First-principles data

CrRbP2Se5S2 (space group C2, monoclinic) | r2SCAN+rVV10 | E_above_hull 1 meV atom⁻¹ | cohesive energy per atom 3.43 eV/atom | density 3.76 g/cc
Ga2AuHf2 (space group P4/mbm, tetragonal) | r2SCAN | average atomic basin volume of hafnium from Bader analysis 15.4 Å^3 | average atomic basin volume of gold from Bader analysis 24.6 Å^3 | average atomic basin volume of gallium from Bader analysis 16.9 Å^3
Al3AuNiCoZr3 (space group P-6, hexagonal) | r2SCAN | average Bader charge of Zr 1.52 e | average Bader charge of Co -2.03 e | average Bader charge of Ni -3.02 e | average Bader charge of Au -2.55 e | average Bader charge of Al 1.02 e
Pt2Ca5 (space group C2/c, monoclinic) | r2SCAN | electronic DOS at the Fermi energy 0.53 per eV per atom
Lu2CaTe4 (space group P2/m, monoclinic) | r2SCAN+rVV10 | volume per atom 32.9 Å3/atom
LaNiZn2Ga (space group Imm2) | r2SCAN | incompressibility 86 GPa
Mn3CoFe4 (space group P4/mmm, tetragonal) | PBEsol (remark: doubtful) | density of states N(E) averaged over approximately EF ± 0.2 eV 1.159 states/eV per atom | spin polarisation of the electronic states near the Fermi level -17.59 % | largest local magnetic moment (spin contribution) 1.623 μB
MgNiCo5O12 (space group P1) | r2SCAN+U+rVV10 shifted to the HSE06 gap | computed absorption onset energy minus bandgap 0.07 eV | threshold energy for direct absorption of 10 per micrometer 2.70 eV | α_dir(589 nm) 0.00 per μm | ideal solar conversion efficiency of a 0.5 micron thick PV cell without phonon-assisted absorption 12.3 %
SnIn3Cu2 (space group P-4m2, tetragonal), start: r²SCAN | G0W0@r2SCAN | inelastic lifetime τ of 2 eV electrons in the G0W0 approximation 15.3 fs | G0W0 electron inelastic scattering length at 2 eV 18.2 nm | hot-hole lifetime at 2 eV (G0W0) 11.2 fs | G0W0 hole inelastic mean free path at 2 eV 9.9 nm | G0W0 electron inelastic scattering length at 5 eV 4.2 nm
Sc2PbSnO6 (space group R3), +2% biaxial strain in the (0001) plane | PBEsol | lowest optical-branch frequency at the BZ center (negative for an imaginary mode) 76.65 cm^-1
Ga2Zn2Ag7 (space group Imm2, orthorhombic), (010) surface, 11.7 Å thick | PBEsol | work function 4.32 eV
PrIr2B2 (space group Fddd) | r2SCAN | root mean square displacement (RMSD) of B along the crystallographic a axis at 298 K 0.096 angstrom | u_rms(B) along b at 298 K 0.078 angstrom | rms thermal displacement of B atoms parallel to c at 298 K 0.083 angstrom
Sc5Cl8 (space group C2/m) | r2SCAN+rVV10 | N_3d(EF) of Sc in states/(eV·Sc atom) 0.53 | N_3p(EF) of Cl in states/(eV·Cl atom) 0.014
Cr2CeNa3Se6 (space group C2/m, monoclinic) | r2SCAN | electronic DOS at the Fermi energy 0.27 per eV per atom
MnVAsO6 (space group P-31c) | r2SCAN+U | incompressibility 136 GPa
Y3Pt4Si4 (space group Immm) | r2SCAN | elastic modulus c44 59.6 GPa | elastic modulus c55 62.2 GPa | elastic modulus c66 19.5 GPa
zircon-type VLaO4 | ωB97X | computed lowest direct bandgap 9.582 eV
zinc-blende BeSe (space group F-43m, cubic), -1.2% isotropic strain within the (111) plane | PBEsol | volume per atom 16.5 Å3/atom
Hf2As2O12S (space group Cc, monoclinic) | HSE06 | computed energy band gap 6.87 eV
Zn4CdTe4Se (space group Imm2, orthorhombic), mobile holes (h⁺) | HSE06 + SOC | Seebeck coefficient (1e+18 cm⁻³ doping, 300 K) 423 μV K⁻¹ | Seebeck coefficient (1e+19 cm⁻³ doping, 300 K) 242 μV K⁻¹ | Seebeck coefficient (1e+20 cm⁻³ doping, 300 K) 108 μV K⁻¹ | Seebeck coefficient (1e+21 cm⁻³ doping, 300 K) 26 μV K⁻¹
Be7Cd24MgO32 (space group Cm, monoclinic) | HSE06 | computed energy band gap 1.86 eV
CsCuO2F4 (space group C2/m) | r2SCAN+rVV10 | volume per atom 17.5 Å3/atom
Ti2HfMg3N6 (space group C2/m, monoclinic), mobile holes (h⁺) | HSE06 + SOC | peak relaxation-time-normalized power factor at 300 K with S at least 100 μV K⁻¹ in absolute value 8.1 ×10¹⁰ W/(m K² s)
Cs2Rb2AgAuP2 (space group C2), +3.6% shear strain between [010] and [100] | PBEsol (remark: doubtful) | electron effective mass m* 0.43 m_0
ZrTiPd2Si4 (space group P4mm) | BLYP | formation enthalpy -0.37 eV/atom
GaPdHf (space group P-6m2, hexagonal) | r2SCAN+SOC (remark: doubtful) | Fermi-surface average of vF 4.425 10⁵ m/s
Ag2ErTbSe4 (space group Cmm2, orthorhombic), antisite terbium on the erbium sublattice, growth conditions giving the lowest defect formation energy | r2SCAN with HSE06 band edges | E_form (EF at midgap) -0.02 eV
NbCsF6 (space group R-3, rhombohedral), CB electrons | r2SCAN + SOC (remark: The electrons are so heavy that they may hop rather than move in bands, which the calculation assumes) | highest power factor normalised by the relaxation time at 300 K 2.8 ×10¹⁰ W/(m K² s) | highest power factor normalised by the relaxation time at 600 K 1.6 ×10¹⁰ W/(m K² s) | highest power factor normalised by the relaxation time at 900 K 1.1 ×10¹⁰ W/(m K² s)
ZnGaFe (space group Pmmm, orthorhombic) | rMS-RPBEl | computed energy band gap 0.00 eV
SnPd2Ge (space group P2_1/c, monoclinic) | r2SCAN | bulk resistivity times mean free path along the axis where the product is largest 22.7 ×10⁻¹⁶ Ω m²
Cd3CaCs4Cl12 (space group Im-3m, cubic) | r2SCAN+rVV10 | energy spacing of the two uppermost valence bands 0.20 eV
AlIrO4 (space group I4_1md, tetragonal) | HSEsol | density of states N(E) averaged over approximately EF ± 0.4 eV 0.166 states/eV per atom